Compound, Space group, Method, Result
SrZn2Al2, P4/mmm, r2SCAN, conventional cell volume 102.0 Å³; number of formula units Z 1
PbGeC2, "P-4m2, no. 115", LDA, conventional cell volume 58.98 Å³; number of atoms in the cell 4; volume per atom 14.74 Å³
Cs2SnCl5Br, "I4mm, no. 107", PET-MAD-S 1.6 (machine-learned potential), conventional cell volume (Z = 2) 589.1 Å³
zinc titanium nitride (ZnTiN2), "P63mc, no. 186", HSE06, conventional cell volume 84.48 Å³; number of atoms in the cell 8
Y2Pt2Si, C2/c, r2SCAN, conventional cell volume 399.6 Å³; number of formula units Z 4
Ca2MgTe3, Cmcm, PBEsol, conventional cell volume 865.0 Å³; number of formula units Z 4
MgH2SO4F2, "P21/c, no. 14", r²SCAN+rVV10, conventional cell volume 452.8 Å³; number of atoms in the cell 40
Ni3Ge4, C2/m, r2SCAN, conventional cell volume 196.3 Å³; number of atoms in the cell 14
yttrium molybdenum carbide (YMoC2), "Pnma, no. 62", r2SCAN, conventional cell volume (Z = 4) 208.3 Å³; volume per atom 13.02 Å³
cesium indium fluoride (CsInF3), "Fm-3m, no. 225", PET-MAD-S 1.6 (machine-learned potential), conventional cell volume (Z = 8) 827.3 Å³
manganese hafnium molybdenum nitride (Mn2Hf3MoN3), "Cmme, no. 67", r2SCAN, conventional cell volume (36 atoms) 457.9 Å³
copper tin oxide (CuSn3O4), "Pmm2, no. 25", LDA, conventional cell volume 131.5 Å³; number of formula units Z 1